formula, space group, functional, remark, result
SbAsO3, R3, r2SCAN+rVV10, -, total spin moment 0.00 μB/formula unit
Sr4Mo3O10, I4/mmm, r2SCAN+rVV10, -, total magnetic moment per formula unit 0.00 μB
SrMo2O7, P21/c, r2SCAN, -, total magnetic moment 0.00 μB per formula unit
EuCo6Ni6B6, R-3m, r2SCAN, the magnetic order is undecided, net magnetic moment 2.97 μB/formula unit